Simulation summary

Y3GaC in Imma; DFT (r2SCAN); 11 component of the elastic stiffness tensor in Voigt notation: 174 GPa; 12 component of the elastic stiffness tensor in Voigt notation: 27.0 GPa; 13 component of the elastic stiffness tensor in Voigt notation: 47.8 GPa; 22 component of the elastic stiffness tensor in Voigt notation: 174 GPa; 23 component of the elastic stiffness tensor in Voigt notation: 43.1 GPa; 33 component of the elastic stiffness tensor in Voigt notation: 158 GPa
Zr4TiCu in P4/mmm; DFT (r2SCAN); 11 component of the elastic stiffness tensor in Voigt notation: 156 GPa; 12 component of the elastic stiffness tensor in Voigt notation: 53.9 GPa; 13 component of the elastic stiffness tensor in Voigt notation: 89.0 GPa; 33 component of the elastic stiffness tensor in Voigt notation: 106 GPa; 44 component of the elastic stiffness tensor in Voigt notation: 56.6 GPa; 66 component of the elastic stiffness tensor in Voigt notation: 27.8 GPa
Sr3Cr2HfO9 in C2, no. 5; r²SCAN+U; 11 component of the elastic stiffness tensor in Voigt notation: 332 GPa; 12 component of the elastic stiffness tensor in Voigt notation: 104 GPa; 13 component of the elastic stiffness tensor in Voigt notation: 109 GPa; 22 component of the elastic stiffness tensor in Voigt notation: 317 GPa; 23 component of the elastic stiffness tensor in Voigt notation: 105 GPa; 33 component of the elastic stiffness tensor in Voigt notation: 315 GPa
C14H6Cl2CuN2O8 in P-1, no. 2; r²SCAN+rVV10; 45 component of the elastic stiffness tensor in Voigt notation: 1.6 GPa; 46 component of the elastic stiffness tensor in Voigt notation: 0.0 GPa; 56 component of the elastic stiffness tensor in Voigt notation: -2.0 GPa
La6Ti3S14 in P3, no. 143; DFT (r2SCAN); 15 component of the elastic stiffness tensor in Voigt notation: 1.1 GPa
Y7Cu2Te2 in Imm2, no. 44; DFT (r2SCAN); 44 component of the elastic stiffness tensor in Voigt notation: 28.7 GPa; 55 component of the elastic stiffness tensor in Voigt notation: 31.5 GPa; 66 component of the elastic stiffness tensor in Voigt notation: 44.6 GPa
Co3CuGa4 in P4/mmm, no. 123; DFT (r2SCAN); 11 component of the elastic stiffness tensor in Voigt notation: 224 GPa; 12 component of the elastic stiffness tensor in Voigt notation: 137 GPa; 13 component of the elastic stiffness tensor in Voigt notation: 136 GPa; 33 component of the elastic stiffness tensor in Voigt notation: 220 GPa; 44 component of the elastic stiffness tensor in Voigt notation: 100 GPa; 66 component of the elastic stiffness tensor in Voigt notation: 103 GPa
PrB2C2 in P4/mbm, no. 127; DFT (r2SCAN); 11 component of the elastic stiffness tensor in Voigt notation: 458 GPa; 12 component of the elastic stiffness tensor in Voigt notation: 178 GPa; 13 component of the elastic stiffness tensor in Voigt notation: 57.2 GPa; 33 component of the elastic stiffness tensor in Voigt notation: 223 GPa; 44 component of the elastic stiffness tensor in Voigt notation: 99.1 GPa; 66 component of the elastic stiffness tensor in Voigt notation: 181 GPa